DFT results

| formula | space group | functional | ρ × λ (worst axis) [×10⁻¹⁶ Ω m²] |
|---|---|---|---|
| rhombohedral YPdAl4Ge2 | R-3m, No. 166 | r2SCAN | 70.6 |